Computed values

| formula | space group | case | functional | remark | result |
|---|---|---|---|---|---|
| rhombohedral scandium tin nitride (Sc₂SnN) | R3̄m | - | DFT (r2SCAN) | - | heat of formation -1.39 eV atom⁻¹ |
| Ba4ZnTiTa2O12 | P4/mmm | - | DFT (r2SCAN) | - | absolute value of eQV_zz/h at the zinc nucleus 4.29 MHz; frequency of the uppermost Zn NQR line 1.29 MHz; electric field gradient Vzz at Ti -1.23 ×10²¹ V/m²; η of the EFG at Ti 0.00; absolute value of eQV_zz/h at the titanium nucleus 7.36 MHz; frequency of the uppermost Ti NQR line 1.58 MHz |
| rhombohedral scandium rhodium fluoride (ScRhF₆) | R3̄ | Zn(Sc) center | r2SCAN with HSE06 band edges | further charges may be stable | 0–0 transition energy for electron capture starting from charge state 0 2.58 eV; Franck–Condon relaxation energy on electron trapping by the 0 charge state 1.01 eV; average vibrational quantum for electron capture by a centre of charge 0 72 meV; Huang–Rhys factor (lower bound) for electron capture in the 0 charge state 14.0; classical electron capture barrier ΔEb (initial charge 0) 0.61 eV; PL peak position for radiative electron capture by the 0 charge state 1.57 eV |
| hexagonal ordered Cd₀.₅Zn₀.₅S | P6₃mc | - | DFT (r2SCAN) | - | heat of formation -0.85 eV atom⁻¹ |
| hexagonal SrCuZn intermetallic | P6̄m2 | - | DFT (r2SCAN) | - | ε2^inter(3 eV) 4.6; ε2^inter(5 eV) 2.0 |
| orthorhombic C₇NClF₄ | Pca2₁ | - | r2SCAN+rVV10 | - | b-axis hole effective mass 5.7 m0 |
| MgZnSeS | P3m1 | Al on Mg's site | r2SCAN with HSE06 band edges | - | charge-state transition level (0/+) referenced to the VBM 2.81 eV; charge-state transition level (0/+) under the CBM 0.04 eV |
| tetragonal CuIn₂PS₂ | I4̄m2 | In(Cu) center | r2SCAN with HSE06 band edges | further charges may be stable | charge-state transition level (+/2+) referenced to the VBM 0.93 eV; charge-state transition level (+/2+) under the CBM 0.04 eV; charge-state transition level (0/+) referenced to the VBM 0.97 eV; charge-state transition level (0/+) under the CBM 0.01 eV |